- YLa2Se3 (space group P-3m1): r2SCAN+rVV10 shear modulus 34.9 GPa, Young's modulus 91.3 GPa, Poisson ratio 0.31, density 6.29 g/cm³, hydrostatic bulk modulus 79.0 GPa, universal anisotropy index 4.2